Computed values

Within r2SCAN+rVV10, P4O6S4 [I-4c2] is found to have a cell volume (Z = 4) of 1062 Å³.

AlSb [F-43m] was studied in DFT-PBE, where its unit cell volume equals 242.4 Å³ and its number of atoms in the cell equals 8.

Within r2SCAN+rVV10, Si4BiAs5 [P-3m1] is found to have a conventional cell volume (20 atoms) of 493.0 Å³.

CdZn5S3Se3 [P3m1] was studied in PET-OMat-S (machine-learned potential), where its conventional cell volume (12 atoms) equals 274.4 Å³.

BaFe2S4 [I422] was studied in DFT-r2SCAN, where its volume of the conventional unit cell (Z = 2) equals 347.3 Å³.

Within DFT-HSE06, K4PtH2 [R-3m] is found to have a unit-cell volume (hexagonal axes) of 700.4 Å³ and a number of atoms in the cell of 21.

Within PBE+D3(BJ), AgGaOSe [Pmm2] is found to have a volume of the conventional unit cell (4 atoms) of 77.75 Å³.

Rb5LiNiSi2O8 [C2/c] was studied in r2SCAN+U, where its unit cell volume equals 1191 Å³, its number of formula units Z equals 4 and its volume per atom equals 17.52 Å³.

Within DFT-r2SCAN, TaTi2SiC4 [P3m1] is found to have a volume of the conventional unit cell of 101.6 Å³ and a number of atoms in the cell of 8.

cubic BZO [Pm-3m] was studied in DFT-PBE, where its volume of the conventional unit cell (Z = 1) equals 75.59 Å³.

Within DFT-PBEsol, FeCo [Pm-3m] is found to have a cell volume (2 atoms) of 21.89 Å³.

Within DFT-HSE06, FeZn5 [R32] (remark: not the ground state) is found to have a unit-cell volume (hexagonal axes) of 262.9 Å³ and a number of atoms in the cell of 18.

cadmium orthostannate [Pbam] was studied in r2SCAN+D3, where its cell volume V equals 175.7 Å³ and its number of formula units Z equals 2.

Zn3GaBN4 [Cc] was studied in PET-OMAD-S+D3(BJ) (machine-learned potential), where its unit-cell volume equals 433.6 Å³ and its number of formula units Z equals 4.

Within AM05, Li4SO [P4/mmm] is found to have a cell volume (Z = 1) of 69.60 Å³.

Within EAM (force field), PtCu2 [Fm-3m] is found to have a unit cell volume (Z = 4) of 173.9 Å³.

Within PET-OMAD-S (machine-learned potential), L12 scandium trialuminide is found to have a unit cell volume (4 atoms) of 67.45 Å³.

Within DFT-HSE06, CoWF6 [R-3] is found to have a unit-cell volume (hexagonal axes) of 341.5 Å³ and a number of atoms in the cell of 24.

Within r2SCANh, CASN [Cc] is found to have a unit cell volume (Z = 4) of 278.9 Å³.

Within DFT-r2SCAN, RbLaP4O12 [P21] is found to have a volume of the conventional unit cell (36 atoms) of 518.0 Å³.

WTa3O8 [Pmmm] was studied in PET-MAD-S 1.6 (machine-learned potential), where its conventional cell volume (12 atoms) equals 138.4 Å³.

UB2 [P6/mmm] was studied in PBE+D3, where its volume of the unit cell equals 32.10 Å³, its number of atoms in the cell equals 3 and its volume per atom equals 10.70 Å³.

Within DFT-PBEsol, Mg3Si2GeN6 [P31m] is found to have a volume of the unit cell of 134.6 Å³, a number of formula units Z of 1 and a volume per atom of 11.22 Å³.

TaNi6In [P4/mmm] was studied in MACE-MPA-0 (machine-learned potential), where its volume of the unit cell (Z = 1) equals 101.5 Å³ and its volume per atom equals 12.69 Å³.